DFT results

According to r2SCAN, AgZnIn10S16 (P-4m2, no. 115) has a G-modulus of 20.7 GPa, a Young's modulus of elasticity of 56.3 GPa, a Poisson ratio of 0.36, a volumetric mass density of 4.74 g/cm^3, a bulk modulus B of 68.9 GPa and an elastic anisotropy (universal index) of 1.3.